First-principles data

When TiSi₂O₆ in C2 is calculated with PET-OMat-S (machine-learned potential), the unit cell volume is 278.0 Å³ and the number of formula units Z is 2.
When HgCd₅S₄Te₂ in P3m1 is calculated with AM05, the volume of the conventional unit cell (12 atoms) is 341.9 Å³.